Calculated properties

compound, symmetry, method, remark, total spin moment per formula unit [μB]
Fe₃CoNi₂, #12, rVV10, another spin order may be lower, 9.87
Ba₅Sr₂Mg, #26, r²SCAN, -, 0.00
Hf3Nb2Sb3, P4/mmm, r²SCAN, -, 0.00
Zr3Os2Pt, P-3m1, r²SCAN, -, 0.00